First-principles data

r²SCAN+rVV10 run on CuSbTe2 [Pnma] finished: K0 = 41 GPa